Task: estimate the r²SCAN+D3(BJ) result for RbNaMgO2 in C2/c (-1.5% isotropic strain within the (001) plane) (remark: without LO-TO splitting).
Answer: highest zone-center phonon 605 cm-1

Task: estimate the DFT (PBEsol) result for Ba2AuAs in Fm-3m (remark: without LO-TO splitting).
Answer: highest zone-center phonon 107 cm-1

Task: estimate the EAM (force field) result for MoPt3 in Pmmm (remark: without LO-TO splitting).
Answer: highest zone-center phonon 180 cm-1

Task: estimate the PET-OMat-S (machine-learned potential) result for GaMg2Ge in R3m (remark: without LO-TO splitting).
Answer: highest zone-center phonon 231 cm-1

Q: What does DFT (r2SCAN) give for Sr2CuZn in R3m (remark: without LO-TO splitting)?
A: The highest zone-center phonon is 168 cm-1.

Q: What does DFT (r2SCAN) give for SrNb2O6 in C2/m (remark: without LO-TO splitting)?
A: The highest zone-center phonon is 858 cm-1.

Q: What does PET-MAD-S 1.6 (machine-learned potential) give for Y3Li2Ag in P4/mmm (remark: without LO-TO splitting)?
A: The highest zone-center phonon is 338 cm-1.

Task: estimate the DFT (r2SCAN) result for YSeF in P63/mmc (remark: without LO-TO splitting).
Answer: highest zone-center phonon 341 cm-1